Simulation summary

compound  symmetry  case  theory  compression modulus [GPa]
IrS2  P-1  -  r2SCAN meta-GGA  52
GeAs4Te7  P-3m1  -  r2SCAN meta-GGA  27
Pt2VHf  Imma  -  PET-OMAD-S (machine-learned potential)  190
AuNi2  I4/mmm  -  EAM (force field)  132
CrNdGe3  P6_3/mmc  -  r2SCAN meta-GGA  82
Mo2InRbO8  P-3m1  -  r2SCAN meta-GGA  32
LaInGa  P3m1  -  r2SCAN meta-GGA  61
GaPtSi  P4/nmm  -  DFT (PBEsol)  145
Co2FeMn  Fm-3m  -  r2SCAN meta-GGA  203
In2NiAg3Au2  Amm2  -  DFT (PBEsol)  128
Al2ZnSiN4  I-42m  lattice parameters set to ZnAl2GeN4 values  PET-MAD-S 1.6 (machine-learned potential)  166
Ba2SiSe4  P2_1/m  -  r2SCAN+rVV10  32
LaScPd2Zn2  P-3m1  -  r2SCAN meta-GGA  87
CsDyCdSe3  Cmcm  -  r2SCAN+rVV10  28
In3PtY3Si2  P-62m  -  r2SCAN meta-GGA  90
AgSbTe  C2/m  -  r2SCAN+rVV10  36